HSE06 hybrid DFT run on monoclinic ordered Sn0.2Ge0.8 in C2/m, no. 12 finished: unit cell volume (20 atoms) = 504.0 Å³
PBE+D4 run on GaP in R-3m finished: unit cell volume (hexagonal axes) = 243.8 Å³, number of atoms in the cell = 12
HSE06 hybrid DFT run on tetragonal CuLi5S3 in I-4m2, no. 119 finished: conventional cell volume (Z = 2) = 268.2 Å³
DFT-LDA run on trigonal Al3AuCo in P3m1, no. 156 finished: unit-cell volume = 73.60 Å³, number of atoms in the cell = 5
SevenNet-l3i5 (machine-learned potential) run on Ag3SH2 in Immm (remark: doubtful: it relaxed to a cell whose proportions differ from the given one's by over 8%) finished: unit cell volume (Z = 2) = 170.0 Å³, volume per atom = 14.17 Å³
DFT (PBEsol) run on YGa2InN4 in I-4m2 finished: cell volume V (Z = 2) = 186.4 Å³, volume per atom = 11.65 Å³
DFT (PBEsol) run on monoclinic CrSc2CuO6 in C2/m, no. 12 (remark: doubtful) finished: unit cell volume = 212.6 Å³, number of formula units Z = 2, volume per atom = 10.63 Å³
r2SCAN meta-GGA run on tetragonal Ga4Cu9Sr in I4/mcm, no. 140 finished: volume of the unit cell = 804.7 Å³, number of atoms in the cell = 56, volume per atom = 14.37 Å³